Crystal  Symmetry  Theory  Result
hexagonal Sc3In  -  rVV10  cell volume (8 atoms) 185.8 Å³
V2W3O12  Pbcn  CHGNet 0.3.0 (machine-learned potential)  unit cell volume 1209 Å³; number of formula units Z 4
ScTiGe  I4/mmm  r2SCAN  cell volume 224.4 Å³; number of atoms in the cell 12
HfS2  R-3m  r2SCAN+rVV10  unit cell volume (hexagonal axes) 407.3 Å³; number of atoms in the cell 18
Li2CoIn8  P4/mmm  r2SCAN  cell volume 239.4 Å³; number of formula units Z 1
AgAuSn  F-43m  rSCAN  unit-cell volume 269.5 Å³; number of formula units Z 4; volume per atom 22.46 Å³
HfZr2TiO8  Cm  PBEsol  unit cell volume (24 atoms) 321.5 Å³; volume per atom 13.40 Å³
Sr2TiZrO6  P4/mmm  rigid-ion Morse (force field)  volume of the conventional unit cell 133.2 Å³; number of formula units Z 1; volume per atom 13.32 Å³
TiNbMo2  Fm-3m  r2SCAN  unit cell volume 258.9 Å³; number of atoms in the cell 16; volume per atom 16.18 Å³
Y2FeS4  P-1  r2SCAN+rVV10  unit-cell volume (42 atoms) 899.2 Å³
Nb  Fm-3m  GFN1-xTB (tight binding)  unit cell volume 76.72 Å³; number of atoms in the cell 4; volume per atom 19.18 Å³
Tl4Ce3MnSe8  R-3m  r2SCAN+rVV10  volume of the conventional unit cell (hexagonal axes) 1399 Å³; number of atoms in the cell 48
Ca2Ga6SiGe  Amm2  r2SCAN  unit cell volume 402.6 Å³; number of atoms in the cell 20
W2TiAl  P4_2/mmc  TM  unit cell volume (8 atoms) 123.8 Å³
ZnIn2Se4  Aem2  PBEsol  unit cell volume 741.7 Å³; number of atoms in the cell 28
CO2  P4_2/mnm  vdW-DF-cx  volume of the conventional unit cell 95.22 Å³; number of atoms in the cell 6; volume per atom 15.87 Å³
AgMo3O4(PO4)3  P-1  r2SCAN+U  conventional cell volume (Z = 2) 608.6 Å³
CdGaSbSe  R3m  MACE-MPA-0 (machine-learned potential)  volume of the conventional unit cell (hexagonal axes) 358.1 Å³; number of formula units Z 3
Y5Sc3As2P6  R-3m  r2SCAN  conventional cell volume (hexagonal axes) 1049 Å³; number of formula units Z 3
La4Mg3W3O18  P-3  HSE06  volume of the conventional unit cell 361.5 Å³; number of atoms in the cell 28
Na2MoO2Te2  C2/c  r2SCAN  unit cell volume (28 atoms) 772.4 Å³; volume per atom 27.59 Å³
α-MoGe2  -  PET-OMAD-S (machine-learned potential)  unit cell volume 185.3 Å³; number of formula units Z 4; volume per atom 15.44 Å³
Sn4As3  R-3m  PET-OMat-S (machine-learned potential)  unit-cell volume (hexagonal axes, Z = 3) 551.4 Å³; volume per atom 26.26 Å³
U2RhGa3  Cm  r2SCAN  cell volume V (12 atoms) 237.0 Å³
YIrSn  P-62m  r2SCAN+rVV10  cell volume V (9 atoms) 187.6 Å³
LiOH  P4/nmm  rev-vdW-DF2  volume of the unit cell 54.12 Å³; number of formula units Z 2
CoNiSi4  C2/m  PBEsol  conventional cell volume 303.4 Å³; number of formula units Z 4
Sc4AuAg2Al  R-3m  BEEF-vdW  unit cell volume (hexagonal axes, Z = 3) 486.0 Å³; volume per atom 20.25 Å³
Na7LiO4  P-43m  PBE  unit cell volume (12 atoms) 166.3 Å³
K4YNp3S8  R-3m  r2SCAN+rVV10  unit cell volume (hexagonal axes, 48 atoms) 1279 Å³
Ta5Ni  P2/m  EAM (force field)  cell volume V (Z = 1) 101.1 Å³
ZrSnC2  P3m1  PBEsol  conventional cell volume 63.85 Å³; number of atoms in the cell 4